[BEEF-vdW] InPd3 (space group Pm-3m), Cd replacing Pd, 1 in 24 (remark: doubtful: it includes the strain energy of another functional's geometry): substitution energy = -0.4 eV
[SevenNet-l3i5 (machine-learned potential)] NbTi3C2N2 (space group R3m), S replacing C (next to 6 Ti), 1 in 8: substitution energy = -0.7 eV
[MACE-MPA-0+D3(BJ) (machine-learned potential)] PtTiS4 (space group P-3m1), Ga replacing Pt, 1 in 6: substitution energy = -0.4 eV
[hybrid DFT (HSE06)] SnSTe (space group R3m), Pb replacing Sn (3-fold site), 1 in 8 (remark: doubtful: it includes the strain energy of another functional's geometry): substitution energy = 0.6 eV
[hybrid DFT (HSE06)] CrTi5N6 (space group C2/m), W replacing Ti (site 3 of 3), 1 in 15 (remark: not the ground state; doubtful: it includes the strain energy of another functional's geometry): substitution energy = 3.8 eV
[vdW-DF2] AlZr5Sb3 (space group P63/mcm), Si replacing Al, 1 in 4 (remark: doubtful: it includes the strain energy of another functional's geometry): substitution energy = -0.3 eV
[MS-B86bl] L12 Pd3V, Zr replacing vanadium, 1 in 8 (remark: not the ground state; doubtful: it includes the strain energy of another functional's geometry): substitution energy = -2.3 eV
[N12] AlZn4Au3Sr2 (space group C222), Ag replacing Au (5-fold site), 1 in 9 (remark: doubtful: it includes the strain energy of another functional's geometry): substitution energy = 0.8 eV
[DFT (LDA)] ZnSnMg2O4 (space group Pmm2), Cu replacing Zn, 1 in 4 (remark: doubtful: it includes the strain energy of another functional's geometry): substitution energy = 1.8 eV
[optPBE-vdW] AlBa2Te4 (space group P21/m), I replacing Te (site 1 of 3), 1 in 16 (remark: doubtful: it includes the strain energy of another functional's geometry): substitution energy = -0.6 eV
[PET-OMAD-S (machine-learned potential)] ZnCu2Au (space group P4/mmm), In replacing Zn, 1 in 8: substitution energy = 0.5 eV
[PET-OMat-S (machine-learned potential)] Hg4CdTe5 (space group Cm), Ga replacing Hg (site 2 of 2), 1 in 12: substitution energy = -0.3 eV
[hybrid DFT (HSE06)] yttrium vanadate (space group I41/amd), Ga replacing vanadium, 1 in 8 (remark: doubtful: it includes the strain energy of another functional's geometry): substitution energy = 8.5 eV
[HSE06+D3(BJ)] SnYSe2O (space group Cmme), Lu replacing Y, 1 in 6 (remark: doubtful: it includes the strain energy of another functional's geometry): substitution energy = 0.3 eV
[PET-OMAD-S (machine-learned potential)] delta-tungsten mononitride (space group P-6m2), As replacing N, 1 in 18: substitution energy = 3.5 eV
[DFT-PBEsol] InLa3O6 (space group Cmc21), Cd replacing In, 1 in 4: substitution energy = 2.6 eV
[DFT-PBEsol] double perovskite strontium aluminum tantalate (space group Fm-3m), Sc replacing Ta, 1 in 4 (remark: doubtful): substitution energy = 3.7 eV
[PET-OMat-S (machine-learned potential)] pyrite-type palladium diselenide, Na replacing Pd, 1 in 8: substitution energy = -0.8 eV
[MACE-MPA-0 (machine-learned potential)] Al5Ti2Zr (space group I4/mmm), Sn replacing Al (next to 8 Al and 4 Zr), 1 in 25: substitution energy = 1.0 eV
[TM] Ag2HgSnSe4 (space group Pmn21), Sb substituting for Ag, 1 in 8 (remark: doubtful: it includes the strain energy of another functional's geometry): substitution energy = 0.6 eV
[vdW-DF2] Ta2Hf3S3Se7 (space group P3m1), As replacing S (site 2 of 3), 1 in 9 (remark: doubtful: it includes the strain energy of another functional's geometry): substitution energy = 2.7 eV
[PET-MAD-S 1.6+D3(BJ) (machine-learned potential)] Al2MgSe4 (space group P-42m), In replacing Al, 1 in 8: substitution energy = 0.8 eV
[DFT (r2SCAN)] AlInSb2 (space group Pm), Sn replacing In (site 3 of 3), 1 in 12 (remark: doubtful): substitution energy = 1.1 eV
[r2SCAN+SOC] PtZr2Si2 (space group P4/mbm), Cu replacing Pt, 1 in 6: substitution energy = 2.0 eV